DFT results

crystal  space group  theory  remark  total spin moment [μB/formula unit]
Co2Pt2Cu3  C2/m, #12  r²SCAN  another spin order may be lower  4.41
Mn3FeNiSi5  P2_12_12_1, #19  r²SCAN  -  0.00
InPb2Te  R-3m  GGA-PBE  -  0.00
Ti2RuPd2  I4/mmm, #139  r²SCAN  -  0.00
Pu2Pt  Pnma, #62  optPBE-vdW  -  11.53
GdAgHg7Cd3Te4Se8  P1  HSEsol  -  7.00
Ba3ZnNb2O9  P-3m1  r²SCAN  -  0.00
K2CuF4 (potassium tetrafluorocuprate(II))  I4/mmm, #139  r²SCAN+rVV10  -  1.00
TmBO3 (thulium orthoborate)  Cmcm, #63  r²SCAN  4f moments left out  0.00
CoRhGe  Cmcm  r²SCAN  -  0.00
CePt3Cr4O12  Im-3  r²SCAN+U  -  10.0
Na2SrV2O7  I4/mmm, #139  r²SCAN  -  0.00
perovskite CaCrO3  -  GGA-PBEsol  not the ground state  2.00
Si4C4HF  P3m1, #156  r²SCAN  -  0.00
CaSmCuCoO6  Cm, #8  r²SCAN  4f moments left out  0.00
Sr3SiO  Pnma, #62  PBE0  -  0.00
α-V3S  -  r²SCAN  -  0.00
Pb3Sn  Pm-3m, #221  r²SCAN+rVV10  -  0.00
FeGaAs2  I-42d, #122  r²SCAN  -  0.00
Ca47Sc2Al17  P1, #1  r²SCAN  -  0.00
AuAsSe  Pca21  r²SCAN+D4  -  0.00
LaNiBH  P4/nmm, #129  r²SCAN+rVV10  the magnetic order is undecided  0.27
V4S3O3  C2, #5  LDA  another spin order may be lower  7.27
Co3Ni2Be5  P4/mmm, #123  r²SCAN  -  0.24